compound; space group; theory; result
SnO2; Cmmm; HSE; "unit cell volume 236.2 Å³; number of atoms in the cell 18; volume per atom 13.12 Å³"
Na2AuB5O9; P2_12_12_1; r²SCAN; "unit cell volume 706.5 Å³; number of atoms in the cell 68"
MgBeSnPbP4; I-4; r²SCAN; "unit cell volume 366.3 Å³; number of formula units Z 2"
In2Al2NAs3; P-4m2; r²SCAN; "unit cell volume 176.2 Å³; number of formula units Z 1"
α-Ti; P6_3/mmc; PBE+rVV10L; "unit cell volume 34.37 Å³; number of atoms in the cell 2"
MgTiO3; Pm-3m; r²SCAN; unit cell volume (5 atoms) 55.48 Å³
VF3; R-3c; r²SCAN; "unit cell volume (hexagonal axes) 294.1 Å³; number of atoms in the cell 24"
wurtzite InP; P63mc; GGA-PBE; unit cell volume (4 atoms) 105.7 Å³
LiLuO2; I4_1/amd; GGA-PBEsol; "unit cell volume 187.8 Å³; number of atoms in the cell 16; volume per atom 11.74 Å³"
HfBi4; P4/mcc; r2SCAN+rVV10; "unit cell volume 303.0 Å³; number of atoms in the cell 10; volume per atom 30.30 Å³"
GeSn8C3; P3m1; r²SCAN; "unit cell volume (Z = 1) 283.8 Å³; volume per atom 23.65 Å³"
Na2Te2; P6_3/mmc; r2SCAN+rVV10; "unit cell volume 250.8 Å³; number of formula units Z 2"
Zr5Ge4; Pnma; r²SCAN; "unit cell volume 697.0 Å³; number of atoms in the cell 36"
TiCoNiIn; F-43m; r²SCAN; unit cell volume (Z = 4) 225.9 Å³
Pb2GaSbO6; P4/mmm; MACE-MPA-0 (machine-learned potential); unit cell volume (10 atoms) 131.7 Å³
Rb2PdRh2S4; Fmmm; r²SCAN; unit cell volume (Z = 4) 874.1 Å³
V4W3; I4/mmm; GGA-PBEsol; "unit cell volume 197.1 Å³; number of formula units Z 2; volume per atom 14.08 Å³"
monoclinic HfO2; -; PW91; "unit cell volume 140.2 Å³; number of atoms in the cell 12"
RhAu8; I4/mmm; r2SCAN+rVV10; "unit cell volume 302.4 Å³; number of formula units Z 2"
ScTh3P2O3N; P3m1; r²SCAN; "unit cell volume 179.7 Å³; number of atoms in the cell 10"
Na3LiZnRuO6; C2; r²SCAN; "unit cell volume (Z = 2) 252.2 Å³; volume per atom 10.51 Å³"
SrMn3O4; P21; r2SCAN+U; unit cell volume (80 atoms) 1096 Å³
Pr3Ni4As4; Immm; r²SCAN; "unit cell volume 405.5 Å³; number of formula units Z 2; volume per atom 18.43 Å³"
InGaN2; Pmc2_1; PET-OMAD-S+D3(BJ) (machine-learned potential); unit cell volume (8 atoms) 104.6 Å³